| crystal | symmetry | theory | W-site V_zz [×10²¹ V/m²] |
|---|---|---|---|
| Hg2W2O7 | P2/c | r2SCAN meta-GGA | 13.1 |